{"compound": "La2SiO4(CN2)", "space_group": "P-1", "method": "r2SCAN meta-GGA", "electron effective mass along a direction 12° from [011] [m_0]": 5.2, "electron effective mass along a direction 16° from [1−11] [m_0]": 14, "electron effective mass along a direction 7° from [10−1] [m_0]": 20}
{"compound": "RbMnSbCl6", "space_group": "P312, no. 149", "method": "r2SCAN+U+rVV10", "ab-plane effective electron mass [m_0]": 2.0, "electron m* (∥ c) [m_0]": 2.0}
{"compound": "Ra2LaMoO6", "space_group": "C2/m, no. 12", "method": "r2SCAN+U", "b-axis electron effective mass [m_0]": 0.71, "electron m* (∥ a) [m_0]": 0.72, "me* (⊥ ab) [m_0]": 13}
{"compound": "K4P2S6", "space_group": "P21/c", "method": "r2SCAN+rVV10", "me* (3° from [001]) [m_0]": 0.97, "b-axis electron effective mass [m_0]": 1.7, "electron effective mass at 3° from the normal to the bc plane [m_0]": 12}
{"compound": "K3PaTe4", "space_group": "Cmmm, no. 65", "method": "r2SCAN+rVV10", "electron m* (∥ c) [m_0]": 3.1}
{"compound": "Ca5UN4", "space_group": "C2/m, no. 12", "method": "r2SCAN meta-GGA", "b-axis electron effective mass [m_0]": 3.1, "effective mass mn* for electrons 11° away from the a axis [m_0]": 4.7, "electron effective mass at 11° from c* [m_0]": 14}
{"compound": "Cs2NaLiTe2", "space_group": "Ibam, no. 72", "method": "r2SCAN+rVV10", "electron m* (∥ a) [m_0]": 0.45, "electron m* (∥ c) [m_0]": 0.45, "b-axis electron effective mass [m_0]": 1.8}
{"compound": "CsIn3F10", "space_group": "Pmma, no. 51", "method": "r2SCAN meta-GGA", "b-axis electron effective mass [m_0]": 0.44, "electron m* (∥ a) [m_0]": 0.49, "electron m* (∥ c) [m_0]": 0.50}